First-principles data

hybrid DFT (HSE06) gives orthorhombic MgPt3O6 in Cmmm a net spin moment of 0.00 μB per atom.

r2SCAN+rVV10 gives monoclinic C8H11ClCoN3O5P in C2/m a Co 3d orbital occupancy per atom of 7.2, a VBM-referenced center of mass of the occupied Co 3d partial DOS of -1.94 eV, a C 2p orbital occupancy per atom of 2.6, a VBM-referenced center of mass of the occupied C 2p partial DOS of -5.88 eV, a P 3p orbital occupancy per atom of 1.3 and a VBM-referenced center of mass of the occupied P 3p partial DOS of -6.68 eV.

r2SCAN with spin–orbit coupling gives FeNi14Al in Amm2 a spin magnetization μ₀M of 0.81 T.

DFT (r2SCAN) gives MgBeSi2P4 in I-4 (at 600 K) a κ_L ∥ a (within one 100 nm grain) of 9.0 W/mK, a phonon thermal conductivity in the b direction inside one 100 nm grain of 9.0 W/mK and a grain-interior phonon thermal conductivity parallel to c at 100 nm grain size of 8.0 W/mK.

DFT (r2SCAN) gives orthorhombic PbUO4 in Pbcm an incompressibility of 86 GPa.

DFT (r2SCAN) predicts that glassy Hf0.57Si0.24Zr0.13Al0.06O1.97 (remark: a learned potential made the glass) has a dielectric constant κ (static) of 13.837.

r2SCAN+rVV10 predicts that CsAgSe in Cmcm has a m_e* (DOS) of 0.54 m_0, a conduction-band effective DOS at room temperature of 1e+19 cm⁻³, an energy offset of the second conduction band from the first of 0.09 eV, a m_h of 1.3 m_0, a m_dh* of 3.1 m_0 and a VB effective density of states at room temperature of 1.4e+20 cm⁻³.

r2SCAN+rVV10 predicts that trigonal CsCaIrCl6 in P312 has a valence-band hole effective mass within the ab plane of 8.2 m_0 and an effective hole mass along the crystallographic c axis of 20 m_0.

DFT (r2SCAN) predicts that HfTiZn2 in P4/mmm has a mean atoms-in-molecules (AIM) basin volume for Hf of 16.3 Å3, a mean atoms-in-molecules (AIM) basin volume for Ti of 12.6 Å3 and a mean atoms-in-molecules (AIM) basin volume for Zn of 18.9 Å3.

DFT (r2SCAN) predicts that tetragonal ZrFePt2 in I4/mmm has a free-carrier plasma energy without interband screening of 4.91 eV, a minimum principal-axis bare plasma energy ħω_p,min of 4.54 eV, a lowest plasmon energy of 13.34 eV, a solar energy absorption of an opaque layer of 45 %, a T_lum (film thickness 10 nm) of 18 % and a hyperbolic bandwidth of 0.00 eV.

r2SCAN+U gives triclinic MgMo2O2(PO4)2 in P-1 an energy above the ground-state hull of 36 meV per atom and a density of 4.05 g/cm³.

r2SCAN+rVV10 gives a bilayer with PbI2 on top of HfNI an interlayer binding energy of 11.15 meV Å⁻² and an interlayer distance of 3.806 Å.

r2SCAN+rVV10 gives rhombohedral GaTe in R3m (T = 600 K) a median velocity of phonons carrying heat along the worst-conducting direction of 0.91 km s⁻¹ and a median lifetime of phonons carrying heat along the worst-conducting direction of 41 ps.

hybrid DFT (HSE06) gives cubic ordered Cd0.75Zn0.25Se in P-43m an average volume per atom of 27.4 A^3/atom.

rev-vdW-DF2 predicts that the (110) facet of orthorhombic ordered TaNiGe0.5Si0.5 in Pmc21 (t_film = 9.8 Å) has a workfunction of 5.19 eV.

DFT (r2SCAN) predicts that the (100) facet of monoclinic Na2Pr4O2Cl9 in P21/m (terminated by 4 Cl, with 2 Na beneath, from the bulk band edges) (remark: 4f levels left out) has a surface electron affinity of 2.32 eV.